Computed values

We ran r2SCAN on O vacancy in amorphous GeO2 (mean over sites, Fermi level at the valence band's top, against O2 molecules) (remark: the same calculation in HSE06 failed its lab check; a learned potential made the glass) and found that its formation energy in charge state +2 is -0.36 eV, its formation energy in charge state +1 is 1.59 eV, its formation energy in charge state 0 is 2.98 eV, its formation energy in charge state -1 is 7.25 eV and its formation energy in charge state -2 is 11.15 eV.
When DyGaZn [P6$_{3}$/mmc, hexagonal] is calculated with r2SCAN, the density of states at the Fermi energy is 0.38 per eV per atom.
When CaPdZn$_{11}$ [C2/m, monoclinic] is calculated with r2SCAN, the principal EFG component V$_{zz}$ at the Ca site is -1.00 ×10²¹ V/m², the electric field gradient asymmetry η at the calcium nucleus is 0.13, the size of the Ca NMR quadrupolar coupling C$_{Q}$ is 0.988 MHz, the highest nuclear quadrupole resonance frequency of calcium is 0.211 MHz, the principal EFG component V$_{zz}$ at the Pd site is 0.84 ×10²¹ V/m² and the electric field gradient asymmetry η at the palladium nucleus is 0.99.
We ran HSE06+SOC on mobile electrons in ordered MoSe$_{0.5}$S$_{1.5}$ [P3m1, trigonal] and found that its Seebeck coefficient S at T = 300 K and doping concentration 1e+18 cm⁻³ is -525 μV/K, its Seebeck coefficient S at T = 300 K and doping concentration 1e+19 cm⁻³ is -327 μV/K, its Seebeck coefficient S at T = 300 K and doping concentration 1e+20 cm⁻³ is -136 μV/K and its Seebeck coefficient S at T = 300 K and doping concentration 1e+21 cm⁻³ is -51 μV/K.
We ran HSE06 on C20H20F4N8O10 [P-1] and found that its theoretical E$_{g}$ is 4.30 eV.
When Cu$_{6}$S$_{8}$TaV [P$\bar{4}$m2, tetragonal] is calculated with HSE06, the high-frequency dielectric constant is 5.58, the RI is 2.36, the birefringence is 0.003, the normal-incidence reflectance below the band gap is 0.164 and the electronic polarizability volume is 46.3 Å³ per formula unit.
When MgZrPtAg [F-43m] is calculated with PBEsol, the near-Fermi-level density of states (DOS, window half-width ≈ 0.2 eV) is 0.687 states/eV per atom, the average Fermi velocity is 4.213 10⁵ m/s, the Hill shear modulus is 38.07 GPa, the E$_{Hill}$ is 104.3 GPa, the elastic tensor component C$_{11}$ is 165.0 GPa and the elastic tensor component C$_{12}$ is 118.7 GPa.
We ran r2SCAN+rVV10 on C$_{12}$H$_{22}$N$_{6}$O$_{10}$ [P$\bar{1}$, triclinic] and found that its hole eff. mass (3° from c) is 15 m₀ and its m$_{h}$ at 12° to the (100) plane normal is 34 m₀.
We ran r2SCAN on a (11$\bar{2}$)-oriented Cu$_{2}$O$_{7}$Sr$_{4}$ surface [C2/m, monoclinic] and found that its γ$_{surf}$ is 0.85 J/m².
We ran HSE06 on Sb$_{2}$YZr [C2/m, monoclinic] and found that its cell volume per atom is 26.7 Å³/atom.
We ran r2SCAN+U on CrF$_{6}$Rb$_{3}$ [Fm$\bar{3}$m, cubic] and found that its magnetic moment on the chromium atom is 2.41 μ_B.
We ran r2SCAN+rVV10 on melt-quenched amorphous Zr$_{0.67}$Y$_{0.26}$Si$_{0.07}$O$_{1.01}$N$_{0.57}$ (remark: a learned potential made the glass) and found that its harmonic specific heat at 100 K is 0.177 kJ/(kg K), its harmonic specific heat at 150 K is 0.273 kJ/(kg K), its harmonic specific heat at 200 K is 0.347 kJ/(kg K), its harmonic specific heat at 250 K is 0.402 kJ/(kg K), its harmonic specific heat at 300 K is 0.441 kJ/(kg K) and its harmonic specific heat at 400 K is 0.492 kJ/(kg K).
When C$_{8}$H$_{4}$Cr$_{2}$S$_{8}$P$_{2}$ [Cmce, orthorhombic] is calculated with mBEEF, the hole eff. mass (directional harmonic avg.) is 1.430 m₀.
We ran HSE06 on In$_{2}$MgO$_{6}$Zn$_{2}$ [R3m, rhombohedral] and found that its theoretical minimum vertical band gap is 2.717 eV.
When HfPt$_{5}$Sb [P4/mmm, tetragonal] is calculated with r2SCAN, the real part of the relative permittivity at 633 nm is 16 and the imaginary part of the dielectric function at 633 nm is 28.
We ran r2SCAN on B$_{7}$Li$_{5}$O$_{14}$Rb$_{2}$ [Ama2, orthorhombic] and found that its rigidity modulus is 30.4 GPa, its modulus of elasticity in tension is 73.6 GPa, its negative ratio of transverse to axial strain is 0.21, its mass density is 2.75 g/cm^3, its incompressibility K is 34.9 GPa and its universal anisotropy is 4.1.
We ran r2SCAN+rVV10 on Ge5Se4S [C2/m] and found that its cell volume per atom is 23.4 Å³/atom.
We ran r2SCAN on Sc2Rh2Zn15 [R-3m] and found that its unscreened Drude plasma frequency ħω_p is 3.43 eV, its lowest principal unscreened plasma frequency is 3.13 eV, its lowest-energy plasmon is 13.31 eV, its plasmonic quality factor −ε$_{1}$/ε$_{2}$ at 633 nm is 0.55, its absorptance averaged over the solar spectrum in the opaque limit is 32 % and its visible light transmission (VLT) through a 10 nm film is 28 %.
We ran r2SCAN on NNbO$_{3}$Sr$_{2}$ [Cmcm, orthorhombic] and found that its average Bader volume of Sr is 17.1 Å3, its average Bader volume of Nb is 9.1 Å3, its average Bader volume of O is 15.4 Å3 and its average Bader volume of N is 14.1 Å3.
When Cr3O8 [Pnnm] is calculated with r2SCAN+U, the ratio of bulk to shear moduli (K/G) is 1.14, the longitudinal wave speed c$_{L}$ is 4.90 km s⁻¹, the sound velocity v$_{T}$ (shear mode) is 3.11 km s⁻¹, the mean acoustic wave velocity is 3.42 km s⁻¹, the Debye temperature θ$_{D}$ is 424 K and the amorphous limit of the lattice thermal conductivity is 1.1 W/(m·K).
When KRuO3 [P21/c] (-0.5% biaxial strain in the (001) plane) is calculated with optPBE-vdW, the net spin moment is 0.20 μB/atom.
When a (100)-oriented Ge$_{3}$Pt$_{2}$ surface [Pnma, orthorhombic] (Pt-terminated, with Ge, Ge and Pt beneath) is calculated with r2SCAN, the work function Φ is 4.65 eV.
We ran PET-MAD-S 1.6 (machine-learned potential) on Cs2Ta2TeSSe4 [P1] and found that its lowest Γ-point phonon frequency excluding acoustic modes (imaginary reported as negative) is 20.12 cm^-1.
When TaPt3 [Pmmn] is calculated with r2SCAN, the heat of formation is -0.76 eV per atom.